Calculated properties

* rhombohedral NaNGeO (R3m): vdW-DF2 lowest zone-center optical phonon frequency (negative if imaginary) 82.52 1/cm
* cubic ordered Al0.75In0.25P (P-43m), +1% isotropic strain within the (001) plane: DFT (LDA) lowest zone-center optical phonon frequency (negative if imaginary) 94.44 1/cm
* orthorhombic TaW (Cmmm), [100] axis strained by +3%, remaining dimensions unchanged: DFT-PBEsol lowest zone-center optical phonon frequency (negative if imaginary) 136.8 1/cm
* cubic WRuSi (F-43m): DFT-PBEsol lowest zone-center optical phonon frequency (negative if imaginary) 213.1 1/cm
* 2H-CuYO2: DFT-PBEsol lowest zone-center optical phonon frequency (negative if imaginary) 36.13 1/cm, average lattice thermal conductivity at room temperature 17.02 W m⁻¹ K⁻¹, κ_L perpendicular to c at room temperature 15.62 W m⁻¹ K⁻¹, κ_ph ∥ c at room temperature 19.80 W m⁻¹ K⁻¹, isotopically pure lattice thermal conductivity κ_pure at room temperature, averaged over x, y and z 17.26 W m⁻¹ K⁻¹
* tetragonal ordered In0.5Sc0.5N (P-4m2), in the InGaN2 lattice: DFT (LDA) lowest zone-center optical phonon frequency (negative if imaginary) 129.2 1/cm, orientationally averaged electronic relative permittivity ε_r,∞ 6.595, long-wavelength index of refraction (isotropic average) 2.568
* cubic perovskite KMgF3: DFT (r2SCAN) lowest zone-center optical phonon frequency (negative if imaginary) 165.6 1/cm
* trigonal ordered Sn0.5Si1.5Ge3Pb (P31m): PET-OMat-S (machine-learned potential) lowest zone-center optical phonon frequency (negative if imaginary) 42.41 1/cm
* TaRhCo2 (P4/mmm): DFT-PBEsol lowest zone-center optical phonon frequency (negative if imaginary) 139.0 1/cm, phonon-limited basal-plane resistivity at room temperature 11.38 μΩ·cm, c-axis resistivity due to electron-phonon scattering at room temperature 10.35 μΩ·cm, λ_e-ph 0.198, electron MFP at room temperature 10.40 nm
* rhombohedral ordered Al0.5In0.5N (R-3m): DFT-PBEsol lowest zone-center optical phonon frequency (negative if imaginary) 184.3 1/cm, average lattice thermal conductivity at room temperature 11.28 W m⁻¹ K⁻¹, κ_L perpendicular to c at room temperature 11.22 W m⁻¹ K⁻¹, κ_ph ∥ c at room temperature 11.40 W m⁻¹ K⁻¹, isotopically pure lattice thermal conductivity κ_pure at room temperature, averaged over x, y and z 11.29 W m⁻¹ K⁻¹
* trigonal ordered Ge0.25Si0.75 (P3m1), +1.6% isotropic strain within the (0001) plane: DFT-PBEsol lowest zone-center optical phonon frequency (negative if imaginary) 79.23 1/cm, average lattice thermal conductivity at room temperature 57.69 W m⁻¹ K⁻¹, κ_L perpendicular to c at room temperature 67.86 W m⁻¹ K⁻¹, isotopically pure lattice thermal conductivity κ_pure at room temperature, averaged over x, y and z 64.47 W m⁻¹ K⁻¹; vs lab value: Ge0.25Si0.75 (alloy, amorphous): thermal conductivity 0.76 W/(m K) (298 K, sputtered film, out-of-plane)
* rhombohedral ordered CdSe0.2Te0.8 (R3m): MACE-MPA-0 (machine-learned potential) lowest zone-center optical phonon frequency (negative if imaginary) 19.74 1/cm
* rhombohedral NaTlO2 (R-3m), -2% isotropic strain within the (0001) plane: DFT-PBEsol lowest zone-center optical phonon frequency (negative if imaginary) 137.9 1/cm, average lattice thermal conductivity at room temperature 6.423 W m⁻¹ K⁻¹, κ_L perpendicular to c at room temperature 7.444 W m⁻¹ K⁻¹, κ_ph ∥ c at room temperature 4.383 W m⁻¹ K⁻¹, isotopically pure lattice thermal conductivity κ_pure at room temperature, averaged over x, y and z 6.433 W m⁻¹ K⁻¹
* cubic Mo3TiN4 (Pm-3m): PET-OMat-S (machine-learned potential) lowest zone-center optical phonon frequency (negative if imaginary) -376.6 1/cm
* Pb2TiHfO6 (P4mm): SevenNet-0 (machine-learned potential) lowest zone-center optical phonon frequency (negative if imaginary) -55.77 1/cm
* hexagonal Nb2WCN2 (P-6m2): MACE-MPA-0 (machine-learned potential) lowest zone-center optical phonon frequency (negative if imaginary) 84.84 1/cm